hexagonal NbPtCu (#187) by HSE06 => unit cell volume (3 atoms) 44.42 Å³
AlIn2GaAsP3 (Cm) by PBEsol => cell volume 373.3 Å³, number of atoms in the cell 16
monoclinic Ag<sub>2</sub>Sb<sub>2</sub>MnTe<sub>6</sub> (#12) by PBEsol => conventional cell volume 598.2 Å³, number of formula units Z 2, volume per atom 27.19 Å³
monoclinic CeTiGe<sub>2</sub> (#11) by r2SCAN => conventional cell volume 169.4 Å³, number of formula units Z 2
monoclinic CASN (#9) by BLYP => unit cell volume (24 atoms) 291.1 Å³
orthorhombic Cu<sub>2</sub>MgIn<sub>2</sub>S<sub>5</sub> (#20) by r2SCAN => conventional cell volume (Z = 4) 856.8 Å³
Sn2PtS5Se (Cm) by SevenNet-0+D3(BJ) (machine-learned potential) => unit cell volume 374.4 Å³, number of formula units Z 2, volume per atom 20.80 Å³
Ir3Pb2Al (P4/mmm) by r2SCAN-L => unit-cell volume (6 atoms) 105.7 Å³
tetragonal magnesium oxide (#109) by r2SCAN+U => volume of the conventional unit cell 76.80 Å³, number of formula units Z 4, volume per atom 9.600 Å³
Cs2LuYSi2S8 (C2) by r2SCAN => unit cell volume (Z = 2) 800.8 Å³, volume per atom 28.60 Å³
Pb5S2Se2Te (R3m) by r2SCAN => conventional cell volume (hexagonal axes) 878.8 Å³, number of atoms in the cell 30
tetragonal Mn<sub>2</sub>FeO<sub>6</sub> (#113) by r2SCAN+U => volume of the unit cell (Z = 2) 170.3 Å³
rhombohedral Ca<sub>4</sub>N<sub>2</sub>BrI (#166) by PBEsol => unit cell volume (hexagonal axes) 501.8 Å³, number of formula units Z 3
monoclinic Mn<sub>2</sub>P<sub>2</sub>As<sub>3</sub>BrCl<sub>2</sub> (#8) by rev-vdW-DF2 => unit cell volume (20 atoms) 432.5 Å³, volume per atom 21.63 Å³
orthorhombic Pb<sub>2</sub>HfSnO<sub>6</sub> (#25) by PBEsol => unit-cell volume (Z = 1) 138.7 Å³
monoclinic Ni<sub>2</sub>TeCS<sub>2</sub> (#4) by PET-OMat-S (machine-learned potential) => volume of the unit cell (12 atoms) 188.2 Å³, volume per atom 15.69 Å³